Calculations on Sr2Cu2SbP (P-6m2) with DFT-r2SCAN yield an average Bader charge of Sr of 1.42 e, an average Bader charge of Cu of -0.18 e, an average Bader charge of Sb of -1.07 e and an average Bader charge of P of -1.41 e.
With DFT-r2SCAN, we obtain for Ca3Al2Si2 (Immm) an average Bader charge of Ca of 1.36 e and an average Bader charge of Si of -2.47 e.
With r2SCAN+U+rVV10, we obtain for CsRb2MoCl6 (Pmmn) an average Bader charge of Cs of 0.88 e, an average Bader charge of Rb of 0.88 e, an average Bader charge of Mo of 1.75 e and an average Bader charge of Cl of -0.73 e.
With DFT-r2SCAN, we obtain for Na8SnP4 (Fd-3m) an average Bader charge of Na of 0.81 e, an average Bader charge of Sn of 0.73 e and an average Bader charge of P of -1.80 e.
With DFT-r2SCAN, we obtain for Mg6RhGa2 (P-62m) an average Bader charge of Mg of 1.46 e, an average Bader charge of Rh of -3.94 e and an average Bader charge of Ga of -2.41 e.
Calculations on CaCrC (P4/nmm) with r2SCAN+rVV10 yield an average Bader charge of Ca of 1.09 e, an average Bader charge of Cr of 0.87 e and an average Bader charge of C of -1.96 e.
With DFT-r2SCAN, we obtain for Co6Ga5 (C2/m) an average Bader charge of Co of -0.17 e and an average Bader charge of Ga of 0.20 e.
Calculations on ZnInAl (Pm) with DFT-r2SCAN yield an average Bader charge of Zn of -0.69 e, an average Bader charge of In of -0.09 e and an average Bader charge of Al of 0.78 e.
Calculations on YRhPtSi2 (P4/nmm) with DFT-r2SCAN yield an average Bader charge of Y of 1.81 e, an average Bader charge of Rh of -1.06 e, an average Bader charge of Pt of -2.36 e and an average Bader charge of Si of 0.81 e.
With DFT-r2SCAN, we obtain for MgZn2Ga8 (C2/m) an average Bader charge of Mg of 1.58 e, an average Bader charge of Zn of 0.04 e and an average Bader charge of Ga of -0.21 e.
With DFT-r2SCAN, we obtain for K4RuH6 (R-3c) an average Bader charge of K of 0.78 e, an average Bader charge of Ru of 0.19 e and an average Bader charge of H of -0.55 e.
Calculations on CoZn15 (P-6m2) with DFT-r2SCAN yield an average Bader charge of Co of -0.18 e and an average Bader charge of Zn of 0.01 e.
With DFT-r2SCAN, we obtain for ScHf5N6 (C2/m) an average Bader charge of Sc of 1.74 e, an average Bader charge of Hf of 2.06 e and an average Bader charge of N of -2.01 e.
With r2SCAN+rVV10, we obtain for defect chalcopyrite HgGa2Se4 an average Bader charge of Hg of 0.42 e, an average Bader charge of Ga of 1.07 e and an average Bader charge of Se of -0.64 e.
With r2SCAN+U+rVV10, we obtain for Tl3MnCl5 (I4/mcm) an average Bader charge of Tl of 0.75 e, an average Bader charge of Mn of 1.39 e and an average Bader charge of Cl of -0.73 e.
Calculations on ordered Zr2In0.5Ga0.5 (P4/mcc) with DFT-r2SCAN yield an average Bader charge of Zr of 0.76 e, an average Bader charge of In of -1.39 e and an average Bader charge of Ga of -1.64 e.
With DFT-r2SCAN, we obtain for Ti (P63/mmc) an average Bader charge of Ti of 0.02 e.
Calculations on Sc4As3 (I-43d) with DFT-r2SCAN yield an average Bader charge of Sc of 1.47 e and an average Bader charge of As of -1.96 e.
Calculations on ordered Ta0.5Nb0.5S2 (P-6m2) with r2SCAN+rVV10 yield an average Bader charge of Ta of 1.87 e, an average Bader charge of Nb of 1.73 e and an average Bader charge of S of -0.90 e.
With DFT-r2SCAN, we obtain for KSb(PO4)2 (R-3) an average Bader charge of K of 0.91 e, an average Bader charge of Sb of 3.25 e, an average Bader charge of P of 3.88 e and an average Bader charge of O of -1.49 e.
With DFT-r2SCAN, we obtain for URh6In (P4/mmm) an average Bader charge of U of 1.46 e, an average Bader charge of Rh of -0.38 e and an average Bader charge of In of 0.80 e.
Calculations on C17H12N6O3S2 (C2/c) with r2SCAN+rVV10 yield an average Bader charge of C of 0.43 e, an average Bader charge of H of 0.10 e, an average Bader charge of O of -1.16 e, an average Bader charge of N of -0.93 e and an average Bader charge of S of 0.29 e.
Calculations on ScPt6Sb (P4/mmm) with DFT-r2SCAN yield an average Bader charge of Sc of 1.74 e, an average Bader charge of Pt of -0.46 e and an average Bader charge of Sb of 1.04 e.
Calculations on Rh7Pt2 (P-31m) with DFT-r2SCAN yield an average Bader charge of Rh of 0.07 e and an average Bader charge of Pt of -0.24 e.
Calculations on Ba2ZnTaO6 (Fm-3m) with DFT-r2SCAN yield an average Bader charge of Ba of 1.60 e, an average Bader charge of Zn of 1.44 e, an average Bader charge of Ta of 2.92 e and an average Bader charge of O of -1.26 e.
With DFT-r2SCAN, we obtain for La2Al3 (Cmce) an average Bader charge of La of 1.16 e and an average Bader charge of Al of -0.77 e.
With DFT-r2SCAN, we obtain for SrAgGa2Si (Imm2) an average Bader charge of Sr of 1.37 e, an average Bader charge of Ag of -0.46 e, an average Bader charge of Ga of -0.15 e and an average Bader charge of Si of -0.61 e.
With DFT-r2SCAN, we obtain for Zn8In (I4/mmm) an average Bader charge of Zn of -0.01 e and an average Bader charge of In of 0.05 e.
Calculations on Ca2Sc3Sb4 (P21/c) with r2SCAN+rVV10 yield an average Bader charge of Ca of 1.38 e, an average Bader charge of Sc of 1.49 e and an average Bader charge of Sb of -1.81 e.
With DFT-r2SCAN, we obtain for SrBi(BO3)2 (C2/c) an average Bader charge of Sr of 1.68 e, an average Bader charge of Bi of 2.28 e, an average Bader charge of B of 2.41 e and an average Bader charge of O of -1.46 e.
With DFT-r2SCAN, we obtain for YAuAl4Si2 (R-3m) an average Bader charge of Y of 1.66 e, an average Bader charge of Au of -4.01 e, an average Bader charge of Al of 1.88 e and an average Bader charge of Si of -2.59 e.
Calculations on CsYMgSe3 (Cmcm) with r2SCAN+rVV10 yield an average Bader charge of Cs of 0.81 e, an average Bader charge of Y of 1.97 e, an average Bader charge of Mg of 1.63 e and an average Bader charge of Se of -1.47 e.